Simulation summary

| Compound | Space group | Method | Unit cell volume (Z = 1) [Å³] |
|---|---|---|---|
| KAsS2 | No. 164 | HISS | 90.92 |